Calculated properties

LiLaO$_2$ [R$\bar{3}$m, rhombohedral]
functional: optPBE-vdW
atomic volume: 18.2 Å3/atom

Tl$_2$CuCoO$_4$ [Fddd, orthorhombic]
functional: r2SCAN+U+rVV10
heat of formation: -0.71 eV per atom

Hf6VSb2 [P31m]
functional: r²SCAN
a-axis lattice constant: 7.674 angstrom
length of lattice vector c: 3.721 angstrom

Zr$_9$Mo$_4$Fe [P6$_3$/mmc, hexagonal]
functional: r²SCAN
partial DOS of Zr 4d states at E$_F$ per eV and Zr atom: 0.78
partial DOS of Mo 4d states at E$_F$ per eV and Mo atom: 0.78
partial DOS of Fe 3d states at E$_F$ per eV and Fe atom: 0.95

Ag2SiP2 [I-42d], electrons
functional: r2SCAN with spin–orbit coupling
remark: The undoped crystal's own electrons and holes change the coefficient by 10 μV/K or more up to 10¹⁸ per cm³ at 600 K and up to 10¹⁹ at 900 K, and the second set's often at heavier doping and lower temperature too. Those values hang on the gap, and on giving electrons and holes the same relaxation time. r2SCAN usually makes a gap too narrow. HSE06 gives these bands a gap of 0.62 eV
(S²σ/τ)_max at room temperature: 3.6 ×10¹⁰ W/(m K² s)
(S²σ/τ)_max at T = 600 K: 8.3 ×10¹⁰ W/(m K² s)
(S²σ/τ)_max at T = 900 K: 14 ×10¹⁰ W/(m K² s)

FrKF2 [R-3m], -3.6% biaxial strain in the (0001) plane, other dimensions held
functional: CAM-B3LYP
calculated lowest direct band-gap energy E$_{dir}$: 10.47 eV

OsSbTe [P2$_1$/c, monoclinic]
functional: r²SCAN
r2SCAN-calculated gap in the absence of spin-orbit effects: 0.97 eV

Ni$_3$Fe [I4/mmm, tetragonal]
functional: RPA@PBEsol
remark: doubtful: it includes the strain energy of another functional's geometry
heat of formation: -0.10 eV per atom

Hg3GaI [P1]
functional: r2SCAN+rVV10
free-carrier plasma frequency: 2.34 eV
r.m.s. Fermi speed: 5.71 ×10⁵ m/s
ρλ: 54.9 ×10⁻¹⁶ Ω m²
minimum plasma energy ħω_p: 1.47 eV
highest plasma frequency ω$_p$ in any direction: 3.32 eV
resistivity–mean free path product along the best axis: 28.9 ×10⁻¹⁶ Ω m²

(110) ZnMo$_2$O$_4$ surface [Ima2, orthorhombic]
functional: the study of a molecule's splitting in DFT (r2SCAN, on a path from the gas that only a learned potential relaxed)
remark: on (110)
r²SCAN barrier height E$_b$ for dissociative chemisorption of gaseous NH$_3$: 0.00 eV

AlB7N8 [P3m1], -0.5% biaxial strain in the (0001) plane
functional: PBEsol
calculated bandgap energy: 2.67 eV

GaNb$_3$O$_9$ [Pmc2$_1$, orthorhombic]
functional: HSE06
calculated direct band gap: 4.07 eV
bandgap calculated with spin–orbit coupling (SOC): 4.05 eV

YbYI$_5$ [C2/m, monoclinic]
functional: r2SCAN+rVV10
mass density: 5.54 g cm⁻³
E$_{compound}$ − E$_{competing}$ phases: 41 meV/atom
atomization energy per atom: 3.61 eV per atom

LaPdGa$_2$Ge [Imm2, orthorhombic]
functional: r²SCAN
absorption cross section per unit volume of a small sphere in water from 400 to 700 nm: 14 μm²/μm³
absorption cross section per unit volume of a small sphere in water from 700 to 1350 nm: 4.5 μm²/μm³

tetragonal Zr$_3$Te (101) on top of rhombohedral PdCoO$_2$ (01$\bar{1}$2)
functional: r2SCAN+rVV10
work of interfacial separation: 3.21 J m-2
shortest interatomic distance across the interface: 2.02 angstrom
contact potential V$_c$: -1.66 eV

Sr2Pd3Sn5 [Ibam]
functional: r²SCAN
g(E$_F$): 0.34 per eV per atom

NiIrSe$_4$ [C2/m, monoclinic]
functional: r2SCAN+rVV10
modulus of rigidity (G): 31.9 GPa
E-modulus: 82.5 GPa
negative ratio of transverse to axial strain: 0.29
mass density: 8.22 g cm⁻³
B: 57.4 GPa
universal elastic anisotropy (A$_U$): 2.2

Cu$_2$CrSiSe$_4$ [Pmn2$_1$, orthorhombic], +1.2% (100) biaxial strain
functional: r²SCAN
average DOS within approximately ±0.4 eV of the Fermi level: 0.308 states/eV per atom
DOS spin polarization near E$_F$: 96.04 %
largest atomic spin magnetic moment: 3.851 Bohr magnetons
strain energy: 1.826 meV/atom
average in-plane stress (tensile positive): 1.038 GPa

NiRu$_2$Pt$_8$ [C2/m, monoclinic]
functional: r²SCAN
size of the spin moment per nickel atom with spin-orbit interaction included: 1.03 Bohr magnetons
size of the spin moment per ruthenium atom with spin-orbit interaction included: 0.65 Bohr magnetons
size of the spin moment per platinum atom with spin-orbit interaction included: 0.14 Bohr magnetons
total spin magnetic moment with spin-orbit coupling: 3.36 μB per formula unit

ordered ScGe$_{0.5}$Si$_{0.5}$ [P2$_1$/m, monoclinic]
functional: r²SCAN
CIE L*: 71
color coordinate a*: 0.00
CIELAB b*: -4
C* (CIELAB color): 4

MgNbRhIr [F$\bar{4}$3m, cubic]
functional: r²SCAN
remark: elastically unstable
C$_{11}$: 144 GPa
C$_{12}$: 239 GPa
C$_{44}$: 91.5 GPa

Ta$_2$V$_2$C$_3$ [C2/m, monoclinic]
functional: r²SCAN
ω$_{max}$: 743 cm⁻¹
average phonon frequency: 402 cm⁻¹
Debye temperature Θ$_D$ based on the mean phonon frequency ⟨ω⟩: 771 K
widest gap in the phonon density of states: 234 cm⁻¹
vibrational zero-point energy: 74.8 meV/atom
constant-volume specific heat capacity at 298 K: 0.250 J/g·K

KSe$_8$ [I$\bar{4}$m2, tetragonal]
functional: MS-B86bl
remark: doubtful: it relaxed to a cell whose proportions differ from the given one's by over 8%
average DOS within approximately ±0.4 eV of the Fermi level: 0.553 states/eV per atom

V$_2$FePd$_3$ [P4/mmm, tetragonal], neutral Fe vacancy (Vac$_{Fe}$), Fe-rich chemical potentials
functional: r²SCAN
energy of formation: 1.29 eV

(101) Zr$_3$PdZn$_2$ surface [P4/mmm, tetragonal], film thickness 12.5 Å
functional: r²SCAN
average DOS within approximately ±0.2 eV of the Fermi level: 0.788 states/eV per atom

hexagonal Nb$_3$Se$_4$ (10$\bar{1}$0) on top of orthorhombic Sr$_2$PdO$_3$ (001)
functional: r2SCAN+rVV10
shortest interatomic distance across the interface: 1.93 angstrom
interface dipole potential: 1.39 eV

Ag$_3$SeO$_3$F$_3$ [R3, rhombohedral]
functional: r2SCAN with spin–orbit coupling
remark: The undoped crystal's own electrons and holes change the coefficient by 10 μV/K or more up to 10²¹ per cm³ at 300 K, up to 10²¹ at 600 K and up to 10²¹ at 900 K, and the second set's often at heavier doping and lower temperature too. Those values, of which some even have their sign reversed, hang on the overlap, and on giving electrons and holes the same relaxation time. r2SCAN can close a real gap. HSE06 gives these bands a gap of 0.95 eV; The holes are so heavy that they may hop rather than move in bands, which the calculation assumes
σ$_a$/τ (undoped, 300 K): 5.8 ×10¹⁸ per Ω m s
σ$_a$/τ (undoped, 600 K): 10 ×10¹⁸ per Ω m s
σ$_a$/τ (undoped, 900 K): 15 ×10¹⁸ per Ω m s
intrinsic electrical conductivity in the c direction divided by the relaxation time at room temperature: 4.0 ×10¹⁸ per Ω m s
intrinsic electrical conductivity in the c direction divided by the relaxation time at 600 K: 8.0 ×10¹⁸ per Ω m s
intrinsic electrical conductivity in the c direction divided by the relaxation time at 900 K: 13 ×10¹⁸ per Ω m s

Mg$_4$VO$_5$ [I4/mmm, tetragonal]
functional: r2SCAN+U
heat of formation: -2.85 eV per atom

CrMnAl$_2$ [P4mm, tetragonal]
functional: r²SCAN
heat of formation: -0.12 eV per atom

CuSbS$_3$ [R$\bar{3}$, rhombohedral]
functional: HSE06 with spin–orbit coupling
intrinsic charge-carrier density (n$_i$, 600 K): 1.3e+16 cm⁻³
intrinsic charge-carrier density (n$_i$, 900 K): 5.2e+17 cm⁻³

SrNi$_5$ [P6/mmm, hexagonal]
functional: r²SCAN
magnetic polarization J: 0.36 T
spin polarization at the Fermi level: -71 %

Sc$_2$O$_2$(TeO$_3$) [P2$_1$/c, monoclinic], (100) face
functional: r²SCAN
specific surface energy: 0.60 J m-2